Calculated properties

C₁₆H₁₈N₄O₂ [P1̄] by r2SCAN+rVV10 -> E_f -0.16 eV/atom